When Sc2H2IBr3 (P3m1, trigonal) is calculated with HSE06+D3 (remark: without LO-TO splitting), the top zone-centre optical mode is 1012 cm^-1.
We ran r2SCAN shifted to the HSE06 gap + spin-orbit coupling on Ca2BiAt (R-3m, rhombohedral) and found that its ordinary refractive index at 589 nm is 3.36 and its refractive index at 589 nm for light polarized along c is 3.32.
When a substitutional phosphorus impurity at the sulfur site (PS) in K2Pt3S4 (Fmmm, orthorhombic) is calculated with the study of a defect (r2SCAN, along one configuration coordinate), the RT width of the acceptor PL band is 0.34 eV and the total Huang-Rhys (HR) factor of the defect centre is 26.6.
We ran r2SCAN+rVV10 on a ZnSnAs2(100)/CuGaO2(01-12) junction and found that its work of separation is 0.75 J/m², its shortest nearest-neighbour distance across the interface is 2.03 Å and its interface dipole potential step ΔV is -0.28 eV.
When CsYTiS4 (P2_1/m, monoclinic) is calculated with r2SCAN+rVV10, the density-of-states mass of conduction electrons is 3.9 m_0, the CB effective density of states at 300 K is 1.9e+20 per cm³, the energy difference between the first and second conduction bands is 0.06 eV, the hole eff. mass is 1.4 m_0, the hole DOS effective mass is 3.0 m_0 and the effective density of states in the valence band at 300 K is 1.3e+20 per cm³.
We ran r2SCAN+rVV10 on non-crystalline Si32.9Ca8.2O28.2N30.6 (remark: a learned potential made the glass) and found that its high-frequency dielectric constant is 3.32 and its εs is 8.79.
We ran PBEsol+U on HgZnS2 (Cm, monoclinic) and found that its hole eff. mass (directional harmonic avg.) is 0.219 m_0.
When CaAg3 (R-3m, rhombohedral) is calculated with DFT-r2SCAN, the Fermi-level DOS projected onto Ca 3d orbitals (per eV per Ca atom) is 0.40 and the Fermi-level DOS projected onto Ag 4d orbitals (per eV per Ag atom) is 0.036.
When YSiBO5 (P3_121, trigonal) is calculated with DFT-r2SCAN, the rigidity modulus is 54.0 GPa, the Young's modulus is 145 GPa, the ν is 0.35, the calculated density is 4.13 g/cm^3, the inverse volume compressibility is 159 GPa and the universal anisotropy index A^U is 1.7.
When Hg3Mo8Se16 (P-3m1) is calculated with MPB, on r2SCAN+rVV10 with the gap of HSE06, the minimum waveguide pitch (two guides, λ = 1550 nm) is 835 nm.
We ran DFT-r2SCAN on SrCu4Ag8 (I4/mmm, tetragonal) and found that its Cu–Cu nearest-neighbor distance is 2.58 Å, its minimum copper–silver bond distance d_min is 2.66 Å, its Ag–Ag nearest-neighbor distance is 2.78 Å and its minimum strontium–silver bond distance d_min is 3.23 Å.
When BaVAsO6 (P312, trigonal) is calculated with DFT-PBEsol, the theoretical energy gap is 1.41 eV.
When Ni2Zn (C2/m, monoclinic) is calculated with DFT-r2SCAN, the net spin moment is 0.20 μ_B/atom.
When Ta2S3 (P2_1/m, monoclinic) is calculated with DFT-r2SCAN, the elastic constant C46 is 17.4 GPa.
We ran r2SCAN+U on Li4Mn3SnO8 (C2/m, monoclinic) and found that its conduction-band effective mass at 17° from the normal to the (001) plane is 2.5 m_0 and its me*[010] is 3.6 m_0.
We ran r2SCAN+rVV10 on a trigonal Pr2O3(0001)/MgSb2O6(001) junction and found that its work of separation is 1.90 J/m², its shortest nearest-neighbour distance across the interface is 1.94 Å and its interface dipole potential step ΔV is -1.09 eV.